1. ordered SnSe1.5S0.5 (space group Pm, #6): r2SCAN+rVV10 and r2SCAN Fröhlich coupling constant α for holes 1.13, E_bind of the hole polaron 32 meV, hole polaron effective mass 1.0 m_e, average longitudinal optical (LO) phonon energy 28 meV
2. BaSr4S5 (space group Immm): r2SCAN+rVV10 and r2SCAN Fröhlich coupling constant α for holes 2.56, E_bind of the hole polaron 92 meV, hole polaron effective mass 1.4 m_e, average longitudinal optical (LO) phonon energy 35 meV
3. GeAsSe (space group C2/m, #12): r2SCAN+rVV10 and r2SCAN Fröhlich coupling constant α for holes 0.198, E_bind of the hole polaron 6.0 meV, hole polaron effective mass 0.45 m_e, average longitudinal optical (LO) phonon energy 29 meV
4. Ca4Te3S (space group P2/c): r2SCAN+rVV10 and r2SCAN Fröhlich coupling constant α for holes 1.41, E_bind of the hole polaron 42 meV, hole polaron effective mass 0.58 m_e, average longitudinal optical (LO) phonon energy 30 meV
5. La8O8Te3Se (space group P4/mmm): r2SCAN Fröhlich coupling constant α for holes 3.03, E_bind of the hole polaron 113 meV, average longitudinal optical (LO) phonon energy 36 meV
6. Ba5P4 (space group Cmce, #64): r2SCAN+rVV10 and r2SCAN Fröhlich coupling constant α for holes 1.73, E_bind of the hole polaron 42 meV, hole polaron effective mass 1.1 m_e, average longitudinal optical (LO) phonon energy 23 meV
7. MoRb2As2O9 (space group P-1, #2): r2SCAN Fröhlich coupling constant α for holes 12.7, average longitudinal optical (LO) phonon energy 44 meV